[LC-ωPBE] K2 Li1 Na1 Se2 (P-4m2, No. 115), lattice parameters set to K2NaLiS2 values: theoretical energy gap = 8.8 eV
[HSE] AgCuIn10S16 (P-4m2): theoretical energy gap = 0.9 eV
[HSE] Ge1 Ti3 (Pm-3n, No. 223): theoretical energy gap = 0.0 eV
[GGA-PBEsol] (110) As1 N2 S2 Y6 surface (C2/m, No. 12), slab thickness = 5.3 Å: theoretical energy gap = 0.0 eV
[HSE] As2 Cd1 Ge3 P4 Zn2 (Fdd2, No. 43): theoretical energy gap = 1.5 eV
[r²SCAN] F9 Hg1 Li2 Rb3 (P-3m1, No. 164): theoretical energy gap = 0.4 eV
[r²SCAN] Rh1 Y1 Zn1 (Cmcm, No. 63): theoretical energy gap = 0.0 eV
[GGA-PBEsol] Al2 Ca1 Zn2, (100)-oriented film, film thickness ~8 Å: theoretical energy gap = 0.0 eV
[HSE] SrCaSO (I41md): theoretical energy gap = 3.8 eV
[LDA] Al4 Ga1 In1 N3 P3 (Cm, No. 8), uniaxially strained by +1.5% along [100] (remark: doubtful: the gap is so narrow that the bands may be crossed or inverted): theoretical energy gap = 0.1 eV
[HSE] (Y0.896La0.104)2O3 (Ia-3, No. 206), configurationally random alloy: theoretical energy gap = 5.5 eV
[HSE] Se1 Si2 Te3 Y6 (C2/m, No. 12): theoretical energy gap = 0.0 eV
[r2SCAN+rVV10] ordered Zr0.2Ti0.8Be (P4/mmm, No. 123): theoretical energy gap = 0.0 eV
[revTPSS] Cd2 Hg1 S2 Te1 (Imm2, No. 44), under biaxial strain of +3% in the (010) plane, other dimensions fixed: theoretical energy gap = 0.2 eV
[GGA-PBEsol] Ba2 O5 Tl2 (Ima2, No. 46), under biaxial strain of +2.4% in the (001) plane, other dimensions fixed: theoretical energy gap = 0.0 eV
[HSE] CsClO3 (cesium chlorate) (R3m, No. 160): theoretical energy gap = 7.0 eV
[vdW-DF2] α-calcium tetraborate: theoretical energy gap = 5.4 eV
[TM] Fe1 Ir3 Pd3 Pt1 (Pmm2, No. 25), parallel spins: theoretical energy gap = 0.0 eV
[PBEsol+DMFT] ordered W0.5Mo0.5, (111)-oriented film, approximately 7 Å thick, with Ta on the outermost W sites: theoretical energy gap = 0.0 eV
[HSE12s] (100) perovskite zinc metagermanate surface (Pnma, No. 62), slab thickness = 10.1 Å: theoretical energy gap = 3.7 eV
[r2SCAN+rVV10] Ca1 I2 Sc4 Se4 (P-3m1, No. 164): theoretical energy gap = 0.0 eV
[r²SCAN] (100) Cu1 Ga1 O4 Sn2 surface (C2/m, No. 12), slab thickness = 11.3 Å: theoretical energy gap = 1.4 eV
[HSE] Pb3 S5 Se1 Sn3 (Cm, No. 8), under biaxial strain of +1.5% in the (100) plane, other dimensions fixed: theoretical energy gap = 1.1 eV
[vdW-DF2] (101) Ge2 Ni2 Sr1 surface (I4/mmm, No. 139), slab thickness = 7.6 Å: theoretical energy gap = 0.0 eV; vs measured: bulk Ge2 Ni2 Sr1 (ThCr2Si2 type, I4/mmm): band gap 0 eV (a metal, no gap)